- ilmenite NiO3Ti (space group R-3): r2SCAN+DMFT at 600 K with no U on the anions, paramagnetic, at long wavelengths DMFT refractive index n in the long-wavelength limit 2.27
- tetragonal AgBa2IrN (space group P4/mmm), B_N center, site fraction 1/6: TM energy of substitution 2.15 eV
- monoclinic GaNa3Se3 (space group P21/c): r2SCAN+rVV10 shifted to the HSE06 gap zero-frequency electronic refractive index 2.14, high-frequency relative permittivity 4.59, index of refraction n for 589 nm light 2.26, optical birefringence (λ → ∞) 0.040, double refraction for 589 nm light 0.048, Vd 13
- tetragonal AlCuO2 (space group P41212), (110) surface: r2SCAN surface ionization potential 5.74 eV
- cubic CoLiSnZr (space group F-43m): r2SCAN incompressibility 127 GPa
- cubic AuS4Zr2 (space group Fd-3m): r2SCAN Im ε_inter at ħω = 3 eV 9.1, Im ε_inter at ħω = 5 eV 6.1
- tetragonal BaCaCsH3S (space group P4/nmm): r2SCAN net spin moment 0.00 μB/atom
- orthorhombic AmGa2Se4 (space group Cccm): r2SCAN+rVV10 electron effective mass for density of states calculations 0.32 m_e, effective DOS Nc (T = 300 K) 4.6e+18 cm⁻³, gap to the next-higher conduction band in the same spin channel 1.05 eV, hole effective mass 39 m_e, valence-band density-of-states effective mass 26 m_e, effective density of states in the valence band at 300 K 3.4e+21 cm⁻³
- orthorhombic AlRh5Ti2 (space group Pbam): r2SCAN C11 403 GPa, C12 121 GPa, C13 169 GPa, C22 372 GPa, C23 195 GPa, C33 334 GPa
- triclinic Br2PdTe (space group P-1), (111) surface: r2SCAN+rVV10 surface energy σ 0.26 J/m^2
- monoclinic O3Ra2Rb2 (space group C2/m): r2SCAN+rVV10 hole effective mass along [010] 1.3 m_e, hole effective mass along the a axis 2.0 m_e
- tetragonal Cl4Cs2I2Pa (space group I4/mmm): r2SCAN+rVV10 splitting between the top valence band and the next same-spin band 2.10 eV, energy separation between the spin-up and spin-down valence-band maxima 2.13 eV
- P4/nmm WO3(001) on Fm-3m Mg2Ge(111): r2SCAN+rVV10 ideal work of separation (W_sep) 1.27 J/m^2, d_min (film–substrate) 1.95 Å
- orthorhombic CrEr3S6 (space group Pnnm): r2SCAN electron effective mass me* along the c direction 0.31 m_e, me* along a 0.60 m_e, electron effective mass along [010] 0.64 m_e
- V2CrIrN (space group P4/mmm): r2SCAN with spin–orbit coupling orbital moment μL of V for spins parallel to the a axis -0.005 μB, orbital moment μL of Cr for spins parallel to the a axis -0.003 μB
- monoclinic Fe4MoO15Sr5 (space group C2/m): r2SCAN+U C46 -13.4 GPa